InGaSnF6 (#156) / r2SCAN+rVV10 (remark: has imaginary modes) / softest phonon mode frequency (negative if unstable) -24 cm^-1 / max. phonon frequency 561 cm^-1 / frequency of the highest longitudinal optical (LO) mode at the Γ point 561 cm^-1
Cu3Au2Be2 (C2/m) / r²SCAN / atomic volume 12.2 A^3/atom
C10H10CaO8S2 (#2) / r2SCAN+rVV10 / bulk modulus K 27 GPa
La3CuSnSe7 (#173) / r2SCAN+SOC / σa/τ (undoped, 900 K) 0.00049 ×10¹⁸ per Ω m s / ratio of c-axis electrical conductivity to relaxation time at 900 K without doping 0.00085 ×10¹⁸ per Ω m s
Ti4Ru3Pt (#47) / r²SCAN / ρλ product along the least favorable axis 16.8 ×10⁻¹⁶ Ω m²
Sr2Rh4Sn3Bi (#115), neutral vacant Sr site, 30-atom cell, chemical potentials of the pure elements / HSE06 (remark: doubtful: it includes the strain energy of another functional's geometry) / E_form 3.45 eV
copper(111)–1L-α-In2Se3 (octahedral indium down) interface / r2SCAN+rVV10 / unrelaxed work of separation W_sep 1.23 J/m² / interlayer distance 2.21 Å / work function Φ of the contact 5.08 eV / VL shift on addition of the two-dimensional layer -1.10 eV
SrZn2GaGe (#44) / r2SCAN-L / calculated bandgap 0.00 eV
AlZr3Ti2 (P4/mmm) / GGA-PBEsol / lowest q = 0 optical phonon frequency ν_opt (minus sign if imaginary) 78.53 cm^-1
Hf2Pd2GaBi (#115) / GGA-PBEsol / single-crystal elastic constant C33 190.9 GPa / single-crystal elastic constant C44 60.93 GPa / Hill-averaged Poisson ratio 0.321 / longitudinal wave velocity of the polycrystalline aggregate 4.192 km s⁻¹ / shear sound speed (polycrystalline) 2.154 km s⁻¹ / ΘD (elastic) 263.5 K
La2Co2Te (#194) / r²SCAN / 5d-projected electron count per La site in the occupied bands 2.2 / band center ε_5d − EF of occupied La states -2.38 eV / 4f-projected electron count per La site in the occupied bands 0.2 / band center ε_4f − EF of occupied La states -1.82 eV / 3d-projected electron count per Co site in the occupied bands 7.8 / band center ε_3d − EF of occupied Co states -2.36 eV
hexagonal tungsten monocarbide, shear strain of +2.25% between the [0001] and [11-20] directions / MACE-MPA-0 (machine-learned potential) / lowest q = 0 optical phonon frequency ν_opt (minus sign if imaginary) 572.2 cm^-1
Mg2ZnTe3 (#9), H in an interstitial position / the study of a defect (r2SCAN+rVV10, against HSE06's band edges) / defect formation energy E_f (EF at midgap, most favorable chemical potentials) 1.73 eV
Y2GeSi2 (#71) / r²SCAN / calculated bandgap 0.00 eV
NbS2 (niobium disulphide) (#166), under 1 GPa / GFN1-xTB (tight binding) / lowest q = 0 optical phonon frequency ν_opt (minus sign if imaginary) 165.2 cm^-1
LuAuSi (#187) / r²SCAN / λ_dip (reflectance) 700 nm / dip reflectance 53 %